First-principles data

crystal; symmetry; method; result
In3Al3P5Bi; Cm; r2SCAN+D4; "unit cell volume (Z = 2) 588.0 Å³; volume per atom 24.50 Å³"
TaTi2W2Mo; Amm2; r2SCAN+SOC; "unit cell volume 196.0 Å³; number of formula units Z 2; volume per atom 16.34 Å³"
Al8C2S3O5; P1; hybrid DFT (HSE06); unit cell volume (18 atoms) 260.5 Å³
La2CdSn; Amm2; DFT-PBE; unit cell volume (Z = 2) 259.8 Å³
CsSi9P3; Pmmn; r2SCAN+rVV10; "unit cell volume 580.3 Å³; number of formula units Z 2"
CuAl2-type Ta2Ni; -; DFT (r2SCAN); "unit cell volume 185.8 Å³; number of atoms in the cell 12"
Sn2GeSi7; Imm2; DFT (r2SCAN); "unit cell volume 459.8 Å³; number of formula units Z 2"
hexagonal strontium nickelate; -; r2SCAN+U; unit cell volume (10 atoms) 118.6 Å³